Computed values

When a vacancy on the Mg sublattice in protoenstatite (MgSiO₃) is calculated with r2SCAN, against HSE06's band edges, the ionization energy of the deepest defect level, measured from the nearer band edge is 2.90 eV. We ran r2SCAN+rVV10, against HSE06's band edges on H in an interstitial position in Ba₂SiTe₄ (#11) and found that its ionization energy of the deepest defect level, measured from the nearer band edge is 0.88 eV, its donor CTL below the CB minimum is 0.88 eV, its energy of the defect's acceptor level (E_VBM = 0) is 0.89 eV and its formation energy of H_i⁺ at the VBM is 0.75 eV. When a Pd substitutional on Ag in Tl₅Ag₃P₄S₁₂ (#15) is calculated with r2SCAN+rVV10, against HSE06's band edges, the ionization energy of the deepest defect level, measured from the nearer band edge is 1.17 eV, the donor CTL below the CB minimum is 1.50 eV and the depth of the impurity acceptor level above the top of the valence band is 1.39 eV. When H in an interstitial position in CdSb₂ (#98) is calculated with a hydrogen-like model (on r2SCAN+rVV10's band mass) (remark: a hydrogen-like estimate), the ionization energy of the deepest defect level, measured from the nearer band edge is 0.00 eV and the donor CTL below the CB minimum is 0.00 eV.